First-principles data

Task: estimate the r2SCAN result for RuPtCu2Al2 (Fmm2) (lattice fixed to that of RuCoCu2Al2).
Answer: mean nearest-neighbour (NN) spacing 2.422 Å and average distance from the Pt site to its 13 nearest neighbors 2.748 Å

Task: estimate the HSE06 result for La$_{3}$Rh$_{18}$Ga$_{2}$Si$_{10}$ (No. 5) (dopants on mutually distant sites) (remark: doubtful: it includes the strain energy of another functional's geometry).
Answer: pair interaction energy E$_{int}$ (negative values indicate attraction) 0.061 eV

Q: What does r2SCAN give for Pd3CuH2 (Cmmm)?
A: The shear modulus of elasticity is 48 GPa and the modulus of elasticity in tension is 132 GPa.

Q: What does r2SCAN+rVV10 give for C$_{8}$H$_{20}$Cl$_{3}$NPd (No. 71)?
A: The m$_{h}$* along b is 38 m_e.